Simulation summary

At the r²SCAN level, Sc4RuGa (P4/mmm, no. 123) shows an energy above hull (E_hull) of 74 meV/atom, an atomization energy per atom of 4.66 eV/atom, a density of states at the Fermi level of 0.79 per eV per atom, a bare Sommerfeld coefficient of 11.16 mJ/(mol K²) and a mass per unit volume of 4.83 g/cm^3. According to r²SCAN, Ba3Ag2Au3 (Cmcm, no. 63) has an energy above hull (E_hull) of 16 meV/atom, an atomization energy per atom of 3.38 eV/atom, a density of states at the Fermi level of 0.41 per eV per atom, a bare Sommerfeld coefficient of 7.68 mJ/(mol K²), a mass per unit volume of 8.38 g/cm^3 and a formation energy with SOC of -0.609 eV/atom. According to r²SCAN, SnNb5Se8 (C2/m, no. 12) has an energy above hull (E_hull) of 115 meV/atom, an atomization energy per atom of 4.83 eV/atom, a density of states at the Fermi level of 0.37 per eV per atom, a bare Sommerfeld coefficient of 12.2 mJ/(mol K²), a mass per unit volume of 6.87 g/cm^3 and a formation energy with SOC of -0.852 eV/atom. According to r2SCAN+rVV10, Ba4AsBr3 (Cmmm, no. 65) has an energy above hull (E_hull) of 19 meV/atom, an atomization energy per atom of 3.95 eV/atom, a density of states at the Fermi level of 0.44 per eV per atom, a bare Sommerfeld coefficient of 8.32 mJ/(mol K²) and a mass per unit volume of 4.97 g/cm^3. At the r2SCAN+rVV10 level, francium phosphide (Fr3P) (P63/mmc, no. 194) shows an energy above hull (E_hull) of 26 meV/atom, a density of states at the Fermi level of 0.15 per eV per atom, a bare Sommerfeld coefficient of 1.40 mJ/(mol K²), a mass per unit volume of 6.05 g/cm^3 and a formation energy with SOC of -0.263 eV/atom. At the r²SCAN level, Ca2ZnGa (P4/mmm, no. 123) shows an energy above hull (E_hull) of 36 meV/atom, an atomization energy per atom of 2.49 eV/atom, a density of states at the Fermi level of 0.44 per eV per atom, a bare Sommerfeld coefficient of 4.12 mJ/(mol K²) and a mass per unit volume of 3.68 g/cm^3. At the r²SCAN level, Sr3Cd8Ge4 (I4/mmm, no. 139) shows an energy above hull (E_hull) of 0.0 meV/atom, an atomization energy per atom of 2.35 eV/atom, a density of states at the Fermi level of 0.22 per eV per atom, a bare Sommerfeld coefficient of 7.7 mJ/(mol K²) and a mass per unit volume of 6.58 g/cm^3. According to r2SCAN+rVV10, Ti2TaTe6 (C2/m, no. 12) has an energy above hull (E_hull) of 11 meV/atom, an atomization energy per atom of 4.37 eV/atom, a density of states at the Fermi level of 0.49 per eV per atom, a bare Sommerfeld coefficient of 10.44 mJ/(mol K²), a mass per unit volume of 7.01 g/cm^3 and a formation energy with SOC of -0.681 eV/atom. At the r²SCAN level, MnZn2Ge (P4/mmm, no. 123) shows an energy above hull (E_hull) of 57 meV/atom, an atomization energy per atom of 2.55 eV/atom, a density of states at the Fermi level of 0.20 per eV per atom, a bare Sommerfeld coefficient of 1.84 mJ/(mol K²) and a mass per unit volume of 7.34 g/cm^3. According to r²SCAN, Zr4RuBi2 (I4/mcm, no. 140) has an energy above hull (E_hull) of 49 meV/atom, an atomization energy per atom of 5.29 eV/atom, a density of states at the Fermi level of 0.78 per eV per atom, a bare Sommerfeld coefficient of 12.88 mJ/(mol K²), a mass per unit volume of 8.67 g/cm^3 and a formation energy with SOC of -0.459 eV/atom. According to r²SCAN, Ba3Au3Al (C2/m, no. 12) has an energy above hull (E_hull) of 52 meV/atom, an atomization energy per atom of 3.55 eV/atom, a density of states at the Fermi level of 0.63 per eV per atom, a bare Sommerfeld coefficient of 10.36 mJ/(mol K²), a mass per unit volume of 7.78 g/cm^3 and a formation energy with SOC of -0.707 eV/atom. At the r²SCAN level, TiV2As3 (Pmc21, no. 26) shows an energy above hull (E_hull) of 96 meV/atom, an atomization energy per atom of 4.47 eV/atom, a density of states at the Fermi level of 0.26 per eV per atom, a bare Sommerfeld coefficient of 3.72 mJ/(mol K²) and a mass per unit volume of 6.33 g/cm^3. According to r²SCAN, dinickel boride (Ni2B) (P-1, no. 2) has an energy above hull (E_hull) of 93 meV/atom, an atomization energy per atom of 5.36 eV/atom, a density of states at the Fermi level of 0.45 per eV per atom, a bare Sommerfeld coefficient of 3.18 mJ/(mol K²) and a mass per unit volume of 7.63 g/cm^3. In experiments on Ni2B (I4/mcm), the density is 7.9 g/cm³ (298 K). According to r²SCAN, Pt2NiAl (I4/mmm, no. 139) has an energy above hull (E_hull) of 24 meV/atom, an atomization energy per atom of 5.59 eV/atom, a density of states at the Fermi level of 0.59 per eV per atom, a bare Sommerfeld coefficient of 5.52 mJ/(mol K²), a mass per unit volume of 14.48 g/cm^3 and a formation energy with SOC of -0.665 eV/atom. At the r²SCAN level, Ag2Zn3 (I4/mmm, no. 139) shows an energy above hull (E_hull) of 26 meV/atom, an atomization energy per atom of 2.05 eV/atom, a density of states at the Fermi level of 0.21 per eV per atom, a bare Sommerfeld coefficient of 2.45 mJ/(mol K²) and a mass per unit volume of 8.97 g/cm^3. According to r²SCAN, ScGa2Al6 (C2/m, no. 12) has an energy above hull (E_hull) of 99 meV/atom, an atomization energy per atom of 3.60 eV/atom, a density of states at the Fermi level of 0.44 per eV per atom, a bare Sommerfeld coefficient of 9.27 mJ/(mol K²) and a mass per unit volume of 3.81 g/cm^3. According to r²SCAN, LaCo4Ge6 (I-42m) has an energy above hull (E_hull) of 56 meV/atom, an atomization energy per atom of 4.45 eV/atom, a density of states at the Fermi level of 0.44 per eV per atom, a bare Sommerfeld coefficient of 11.4 mJ/(mol K²) and a mass per unit volume of 7.86 g/cm^3. At the r2SCAN+rVV10 level, K2AgSn3S8 (R3m, no. 160) shows an energy above hull (E_hull) of 51 meV/atom, an atomization energy per atom of 3.54 eV/atom, a density of states at the Fermi level of 0.14 per eV per atom, a bare Sommerfeld coefficient of 4.8 mJ/(mol K²), a mass per unit volume of 3.50 g/cm^3 and a formation energy with SOC of -0.675 eV/atom. At the r²SCAN level, ScPd6In8 (R-3, no. 148) shows an energy above hull (E_hull) of 5 meV/atom, an atomization energy per atom of 3.80 eV/atom, a density of states at the Fermi level of 0.27 per eV per atom, a bare Sommerfeld coefficient of 9.6 mJ/(mol K²) and a mass per unit volume of 8.87 g/cm^3. At the r²SCAN level, Zn7Al (P-6m2) shows an energy above hull (E_hull) of 28 meV/atom, an atomization energy per atom of 1.71 eV/atom, a density of states at the Fermi level of 0.21 per eV per atom, a bare Sommerfeld coefficient of 3.92 mJ/(mol K²) and a mass per unit volume of 6.81 g/cm^3. According to r2SCAN+rVV10, SbAs (R3m) has an energy above hull (E_hull) of 0.0 meV/atom, an atomization energy per atom of 2.94 eV/atom, a density of states at the Fermi level of 0.09 per eV per atom, a bare Sommerfeld coefficient of 0.42 mJ/(mol K²), a mass per unit volume of 6.31 g/cm^3 and a formation energy with SOC of -0.009 eV/atom. When SbAs (allemontite, R-3m) is measured, the density is 6 g/cm³. At the r²SCAN level, LaIrAl4 (Pmma, no. 51) shows an energy above hull (E_hull) of 44 meV/atom, an atomization energy per atom of 4.99 eV/atom, a density of states at the Fermi level of 0.16 per eV per atom, a bare Sommerfeld coefficient of 2.28 mJ/(mol K²), a mass per unit volume of 6.32 g/cm^3 and a formation energy with SOC of -0.748 eV/atom. According to r2SCAN+rVV10, La2AsIBr (P3m1, no. 156) has an energy above hull (E_hull) of 1 meV/atom, an atomization energy per atom of 4.82 eV/atom, a density of states at the Fermi level of 0.35 per eV per atom, a bare Sommerfeld coefficient of 4.10 mJ/(mol K²), a mass per unit volume of 5.41 g/cm^3 and a formation energy with SOC of -1.926 eV/atom. According to r²SCAN, CaPd4Sn6 (I-42m, no. 121) has an energy above hull (E_hull) of 85 meV/atom, an atomization energy per atom of 3.90 eV/atom, a density of states at the Fermi level of 0.53 per eV per atom, a bare Sommerfeld coefficient of 13.9 mJ/(mol K²), a mass per unit volume of 7.86 g/cm^3 and a formation energy with SOC of -0.439 eV/atom. At the r²SCAN level, ZrCuSiAs (P4/nmm, no. 129) shows an energy above hull (E_hull) of 14 meV/atom, an atomization energy per atom of 4.96 eV/atom, a density of states at the Fermi level of 0.15 per eV per atom, a bare Sommerfeld coefficient of 1.40 mJ/(mol K²) and a mass per unit volume of 6.62 g/cm^3. At the r²SCAN level, Hf2NiPt5 (Pbam, no. 55) shows an energy above hull (E_hull) of 3 meV/atom, an atomization energy per atom of 6.78 eV/atom, a density of states at the Fermi level of 0.06 per eV per atom, a bare Sommerfeld coefficient of 1.20 mJ/(mol K²), a mass per unit volume of 18.55 g/cm^3 and a formation energy with SOC of -1.035 eV/atom. According to r²SCAN, Sr2RhPtZn6 (Fm-3m, no. 225) has an energy above hull (E_hull) of 72 meV/atom, an atomization energy per atom of 2.75 eV/atom, a density of states at the Fermi level of 0.29 per eV per atom, a bare Sommerfeld coefficient of 6.7 mJ/(mol K²), a mass per unit volume of 6.47 g/cm^3 and a formation energy with SOC of -0.397 eV/atom. At the r²SCAN level, Y4RuPt3 (P4/mmm, no. 123) shows an energy above hull (E_hull) of 40 meV/atom, an atomization energy per atom of 6.04 eV/atom, a density of states at the Fermi level of 0.41 per eV per atom, a bare Sommerfeld coefficient of 7.68 mJ/(mol K²), a mass per unit volume of 10.46 g/cm^3 and a formation energy with SOC of -1.030 eV/atom. According to r2SCAN+rVV10, rock-salt americium antimonide (AmSb) has an energy above hull (E_hull) of 42 meV/atom, an atomization energy per atom of 3.69 eV/atom, a density of states at the Fermi level of 1.18 per eV per atom, a bare Sommerfeld coefficient of 5.56 mJ/(mol K²), a mass per unit volume of 9.50 g/cm^3 and a formation energy with SOC of -1.021 eV/atom. At the r²SCAN level, Li2PtAl (F-43m) shows an energy above hull (E_hull) of 0.0 meV/atom, an atomization energy per atom of 3.83 eV/atom, a density of states at the Fermi level of 0.33 per eV per atom, a bare Sommerfeld coefficient of 3.12 mJ/(mol K²), a mass per unit volume of 7.21 g/cm^3 and a formation energy with SOC of -0.714 eV/atom. At the r²SCAN level, MnCo2Ni8 (C2/m) shows an energy above hull (E_hull) of 24 meV/atom, an atomization energy per atom of 4.60 eV/atom, a density of states at the Fermi level of 0.78 per eV per atom, a bare Sommerfeld coefficient of 20.2 mJ/(mol K²) and a mass per unit volume of 8.97 g/cm^3. According to r²SCAN, Hf2Fe3Zn (P63/mmc) has an energy above hull (E_hull) of 59 meV/atom, an atomization energy per atom of 4.90 eV/atom, a density of states at the Fermi level of 0.53 per eV per atom, a bare Sommerfeld coefficient of 7.44 mJ/(mol K²), a mass per unit volume of 11.14 g/cm^3 and a formation energy with SOC of -0.209 eV/atom.